Within r2SCAN+U, diuranium oxide phosphate in No. 64 is found to have a net magnetic moment of 0.00 μB per atom.

the La1 N3 V1 (001) surface in No. 1 was studied in r2SCAN (remark: may be polar), where its surface energy equals 1.18 J/m².

Within LAK, mercuric telluride in No. 216 (ε_biax = -2% in the (110) plane) is found to have an energy relative to the unstrained cell of 5.753 meV/atom and a mean in-plane stress, positive in tension of -1.218 GPa.

Au3Zn deposited on AlGaN2(10-10) was studied in r2SCAN with HSE06 band edges (remark: this method failed its lab check), where its electron barrier equals 1.95 eV and its hole barrier equals 2.24 eV.

ThRu2B2 in Fddd was studied in r2SCAN, where its electrons per atom (filled shells, Th 6d) equals 2.4, its band centre from the Fermi level (filled shells, Th 6d) equals -3.10 eV, its electrons per atom (filled shells, Th 5f) equals 0.6, its band centre from the Fermi level (filled shells, Th 5f) equals -2.07 eV, its electrons per atom (filled shells, Ru 4d) equals 7.2 and its band centre from the Fermi level (filled shells, Ru 4d) equals -3.07 eV.

Within r2SCAN+rVV10, Bi1 La1 Na2 S4 in No. 10 is found to have an energy above hull of 0.0 meV/atom, a cohesive energy of 4.18 eV/atom, a density of 4.46 g/cm³ and a formation energy with spin-orbit coupling of -1.467 eV/atom.

Ca2 N1 Sr1 Zn1 in No. 123 was studied in r2SCAN+rVV10, where its formation energy equals -0.55 eV per atom.

C12H14N4O5 in No. 2 was studied in r2SCAN+rVV10 shifted to the HSE06 gap, where its refractive index at long wavelengths equals 1.78, its electronic permittivity equals 3.18, its refractive index at 589 nm equals 1.85, its birefringence at long wavelengths equals 0.491, its birefringence at 589 nm equals 0.577 and its Abbe number equals 13.

Within r2SCAN, MgZrCu3 in Cmcm is found to have a width of hyperbolic range of 0.00 eV and a mean interband ε2 from 800 to 2500 nm of 56.

Within r2SCAN, O11 Sm2 Te4 in No. 15 is found to have a shear modulus of 38.7 GPa, a Young's modulus of 95.0 GPa, a Poisson ratio of 0.23, a density of 6.39 g/cm³, a hydrostatic bulk modulus of 52.5 GPa and a universal anisotropy index of 1.1.

Li2 Mg1 Se4 Si1 in No. 121 was studied in HSE06, where its density equals 3.387 g/cm³, its mean distance to the nearest neighbour equals 2.383 Å, its lattice constant a equals 5.683 Å and its mean distance from the Li site to its 4 nearest neighbours equals 2.522 Å.

YBiO in P2/m was studied in r2SCAN+rVV10, where its volume equals 22.1 Å³ per atom.

Br5 Cs1 Li1 Sc1 in No. 15 was studied in r2SCAN+rVV10, where its hole mass (along b) equals 4.9 m_e, its hole mass (at 2° from a) equals 5.0 m_e and its hole mass (at 2° from the normal to the ab plane) equals 13 m_e.

Within r2SCAN+rVV10, C10H8ClN3O2 in P-1 is found to have an elastic constant (C24) of 2.1 GPa, an elastic constant (C25) of 2.4 GPa, an elastic constant (C26) of -1.0 GPa, an elastic constant (C34) of -0.5 GPa, an elastic constant (C35) of 7.1 GPa and an elastic constant (C36) of -0.3 GPa.

Within r2SCAN+rVV10, Bi4TeS5 in C2/m is found to have an energy above hull of 134 meV/atom, a cohesive energy of 3.10 eV/atom, a density of 6.31 g/cm³ and a formation energy with spin-orbit coupling of -0.173 eV/atom.

Within r2SCAN, Ba1 Bi1 In1 O6 Sr1 in No. 134 is found to have a mean electron effective mass of 0.35 electron masses.

Within HSE06+D3(BJ), perfluoronaphthalene (C10F8) is found to have a lowest optical phonon at the zone centre (negative if imaginary) of 19.12 cm⁻¹.

Ag1 Al2 Ta1 in No. 123 was studied in r2SCAN, where its colour CIELAB (L*) equals 76, its colour CIELAB (a*) equals 1, its colour CIELAB (b*) equals 0.00 and its colour CIELAB (C*) equals 1.

a hexagonal MoS2(0001)/tetragonal InPS4(100) heterostructure was studied in r2SCAN+rVV10 with HSE06 band edges, where its valence offset (film less substrate) equals 1.76 eV and its conduction offset (film less substrate) equals -0.258 eV.

Cs2 Mg2 Po3 in No. 12 was studied in r2SCAN+rVV10 shifted to the HSE06 gap, where its refractive index at long wavelengths equals 2.32, its electronic permittivity equals 5.39, its refractive index at 589 nm equals 2.56, its birefringence at long wavelengths equals 0.026, its birefringence at 589 nm equals 0.085 and its onset of direct absorption at 1 per μm equals 2.30 eV.

As2 Cl1 Se2 in No. 2 was studied in r2SCAN+rVV10 shifted to the HSE06 gap, where its refractive index at long wavelengths equals 2.63, its electronic permittivity equals 6.94, its refractive index at 589 nm equals 3.02, its birefringence at long wavelengths equals 0.252, its birefringence at 589 nm equals 0.442 and its onset of direct absorption at 1 per μm equals 2.30 eV.

Al1 Ni1 Sc1 in No. 189 was studied in r2SCAN, where its volume equals 15.7 Å³ per atom.

rhodium tribromide in No. 12 was studied in r2SCAN and r2SCAN+rVV10, where its electronic permittivity equals 6.18, its ionic permittivity equals 0.56, its refractive index equals 2.49, its birefringence equals 0.458, its reflectance below the gap equals 0.182 and its electronic polarisability equals 15.6 Å³ per formula unit.

Within r2SCAN+rVV10, C6H8N2O4 in No. 14 is found to have a hole mass (along c) of 4.6 m_e and a hole mass (along b) of 9.4 m_e.

As measured, Ge10 Rh4 Y5 (P4/mbm) has a band gap of 0 eV (tP38 (Co4Sc5Si10 type), a metal, no gap). Ge10 Rh4 Y5 in No. 127 was studied in r2SCAN, where its computed band gap equals 0.00 eV.

the Sc2 Zn3 (001) surface in No. 63 (Sc2 Zn3-terminated, with Sc2 Zn3 beneath) was studied in r2SCAN, where its outer atoms move out from slab middle (Zn) equals 0.01 Å.

Within r2SCAN, As5 Ga3 In4 N2 in No. 160 is found to have a density of states within about 0.4 eV of the Fermi level of 0.122 states/eV per atom.

Ca3Al2C2O2 in R-3m was studied in HSE06, where its net magnetic moment equals 0.00 μB per atom.

Within r2SCAN, Ta3Ag in Cmmm is found to have a volume of 17.8 Å³ per atom.

Within r2SCAN, amorphous Ho2O3 on GaN (remark: a learned potential made the glass) is found to have an insulator density of 8.359 g/cm³ and an insulator's optical permittivity of 3.783.

Hole carriers in niobium diphosphide in No. 12 was studied in r2SCAN + spin-orbit coupling (remark: The undoped crystal's own electrons and holes change the coefficient by 10 μV/K or more up to 10²⁰ per cm³ at 300 K, up to 10²¹ at 600 K and up to 10²¹ at 900 K, and the second set's often at heavier doping and lower temperature too. Those values, of which some even have their sign reversed, hang on the overlap, and on giving electrons and holes the same relaxation time. r2SCAN can close a real gap. HSE06 gives these bands no gap), where its Seebeck coefficient at 300 K (doping 1e+18 per cm³) equals 27 μV/K, its Seebeck coefficient at 300 K (doping 1e+19 per cm³) equals 28 μV/K, its Seebeck coefficient at 300 K (doping 1e+20 per cm³) equals 38 μV/K and its Seebeck coefficient at 300 K (doping 1e+21 per cm³) equals 31 μV/K.

K1 Se3 in No. 5 was studied in r2SCAN and r2SCAN+rVV10, where its highest polar longitudinal frequency equals 261 cm-1.